formula; space group; functional; lowest Γ-point phonon frequency excluding acoustic modes (imaginary reported as negative) [1/cm]; mean linear expansion coefficient α at 300 K [ppm/°C]; Grüneisen γ(300 K); heat capacity at constant pressure (300 K) [J/(mol K)]; entropy at 298.15 K [J/(mol K)]; measured
ZrCuGaAl; Pmmm; r2SCAN; 99.51; 12.30; 1.832; 96.00; 129.40; -
TiRhSi; Pnma; r2SCAN; 115.7; 7.715; 1.785; 68.58; 77.55; -
VPd2Ag; P4/mmm; r2SCAN; 94.01; 13.70; 2.491; 100.56; 145.40; -
cubic AlB3N4; P-43m; PET-OMAD-S (machine-learned potential); 450.3; 2.734; 0.937; 89.60; 45.760; -
HfTe4; P4/mcc; PBEsol; 63.41; 12.68; 0.815; 123.70; 218.55; -
tetragonal AgCu; P4/nmm; PBEsol; 93.07; 16.32; 2.336; 49.90; 76.20; -
rhombohedral La2O3; R-3c; PBEsol; 113.5; 7.548; 1.015; 109.75; 132.35; "La2O3 (P-3m1): linear thermal expansion coefficient 12.01 10⁻⁶/K (300 to 1273 K), heat capacity 108.78 J/(mol K) (298 K); La2O3 (phase not stated): standard entropy 30.43 cal/(mol K) (298.15 K, measured from 5 K, estimated entropy below, cryogenic calorimetry)"
L12 VIr3; -; r2SCAN; 120.0; 6.869; 2.517; 97.44; 132.00; -